Computed values

- triclinic cesium iridium fluoride CsIrF6 (P-1, #2): r2SCAN meta-GGA nearest-neighbour bond length d(Ir–F) 1.88 angstrom, nearest-neighbour bond length d(Cs–F) 3.08 angstrom
- cubic Y7In intermetallic (Fm-3m, #225): r2SCAN meta-GGA nearest-neighbour bond length d(Y–In) 3.54 angstrom, smallest yttrium–yttrium separation d_min 3.54 angstrom
- rhombohedral C60 polymer (C) (R-3m, #166): r2SCAN+rVV10 smallest carbon–carbon separation d_min 1.35 angstrom
- tetragonal Y2NiPd3Al4 intermetallic (P-4m2, #115): r2SCAN meta-GGA nearest-neighbour bond length d(Ni–Al) 2.43 angstrom, nearest-neighbour bond length d(Pd–Al) 2.43 angstrom, nearest-neighbour bond length d(Y–Ni) 3.21 angstrom